crystal & space group & system & functional & remark & result \\
\hline
hexagonal FeB$_2$ & P6$_3$/mmc & - & r²SCAN & - & principal EFG component V$_{zz}$ at the Fe site -4.84 ×10²¹ V/m²; Fe quadrupolar asymmetry parameter η$_Q$ 0.00; principal EFG component V$_{zz}$ at the B site -0.43 ×10²¹ V/m²; B quadrupolar asymmetry parameter η$_Q$ 0.00; magnitude of e²qQ/h at the B site 0.418 MHz; highest NQR transition frequency for B 0.209 MHz \\
tetragonal Ba$_2$Nb$_5$O$_9$(001) deposited on orthorhombic BaTiO$_3$(100) & - & - & r2SCAN+rVV10 with HSE06 band edges & this method failed a lab check: a barrier's change between two metals on one substrate & barrier height Φ$_{Bn}$ 0.28 eV; barrier height Φ$_{Bp}$ 3.23 eV \\
(001)-oriented orthorhombic Al$_{10}$Ru$_2$Ca surface & Cmcm & outermost layer Al, subsurface Al and Ru$_2$Al$_2$ and, on the other side, outermost layer CaAl$_4$, subsurface Al & r²SCAN & - & mean specific surface energy 1.31 J/m^2; tensile surface stress averaged over both faces and all in-plane directions 1.7 N/m \\
huntite CaMg$_3$C$_4$O$_{12}$ & - & Al-for-Mg substitution & DD-RSH-CAM & - & transition level ε(1+/0) measured from the VBM 7.79 eV; transition level ε(1+/0) measured down from the CBM 2.36 eV; transition level ε(2-/3-) measured from the VBM 8.51 eV; transition level ε(2-/3-) measured down from the CBM 1.64 eV \\
(100)-oriented tetragonal FeW$_2$B$_2$ surface & P4/mbm & outermost layer a half layer of Fe, subsurface B & r²SCAN & - & surface energy γ 3.35 J/m^2 \\
Ni2Si3 & Pnma & - & r²SCAN & - & shear modulus μ 72 GPa; Young's modulus E 185 GPa \\
cubic In$_2$O$_3$(100) on top of spinel MgSc$_2$S$_4$(100) & - & - & r2SCAN+rVV10 & - & closest atomic contact across the interface 1.89 Å \\
cubic Fe$_3$CoN$_4$ & P$\bar{4}$3m & - & r²SCAN & - & bulk modulus B 158 GPa \\
monoclinic Y$_4$C$_7$ & P2$_1$/c & carbon 1s core state, reference: graphite, in space group 194 & r²SCAN & - & core-level binding energy referenced to the Fermi level 282.47 eV; core-level shift -1.93 eV; ΔBE (initial-state contribution) -1.12 eV; final-state relaxation component of ΔBE -0.81 eV \\
orthorhombic ZrZn$_2$O$_4$ & Pbam & - & PET-MAD-S 1.6 (machine-learned potential) & without LO-TO splitting & highest phonon wavenumber at q = 0 (without LO–TO splitting) 693 cm⁻¹ \\
Zn2STe & P3m1 & - & PBEsol0+SOC & - & average volume per atom 23.4 A^3/atom \\
tetragonal GaAuMg$_6$ & I4/mmm & - & r²SCAN & - & σ$_{abs}$/V for a small spherical nanoparticle in water at λ = 400–700 nm 7.9 μm²/μm³; σ$_{abs}$/V for a small spherical nanoparticle in water at λ = 700–1350 nm 1.7 μm²/μm³ \\
hexagonal AuCs$_3$O & P6$_3$/mmc & - & r2SCAN+rVV10 & - & magnetization M 0.00 μB per atom \\
orthorhombic Ir$_3$Rh$_2$Y$_2$B$_4$ & Fmmm & - & r²SCAN & - & principal EFG component V$_{zz}$ at the Y site 7.52 ×10²¹ V/m²; Y quadrupolar asymmetry parameter η$_Q$ 0.61; principal EFG component V$_{zz}$ at the Rh site -3.68 ×10²¹ V/m²; principal EFG component V$_{zz}$ at the B site 1.08 ×10²¹ V/m²; B quadrupolar asymmetry parameter η$_Q$ 0.78 \\
FeSe & P2/c & - & r2SCAN+rVV10 & - & maximum local moment m$_{max}$ 3.18 Bohr magnetons; spontaneous magnetization 0.00 T; spin polarization ratio at the Fermi energy (absolute value) 0.00 %; energy of the lowest non-ferromagnetic order relative to the ferromagnetic state -165.2 meV per magnetic atom \\
monoclinic Ga$_2$Pd$_3$Ba$_2$ & C2/m & - & r²SCAN & - & average volume per atom 24.0 A^3/atom \\